DFT results

Within optB88-vdW, Cu2SiSe3 [Imm2] (at 1 gigapascals) is found to have an electronic density of states near the Fermi level (within about 0.2 eV) of 0.119 states/eV per atom.

Within r2SCAN+rVV10, K4InBr4Cl [I4/m] is found to have an enthalpy of formation of -1.77 eV atom⁻¹.

Within r2SCAN, GdNiGa4 [Cmcm] is found to have a modulus of rigidity (G) of 53.2 GPa, a Young's modulus (Y) of 135 GPa, a Poisson's coefficient ν of 0.27, a mass density of 8.06 g/cm^3, a bulk modulus of 95.3 GPa and an elastic anisotropy (universal index) of 0.24.

CaCd2Se2S [Cmc21] was studied in r2SCAN+rVV10, where its modulus of rigidity (G) equals 9 GPa and its Young's modulus (Y) equals 26 GPa.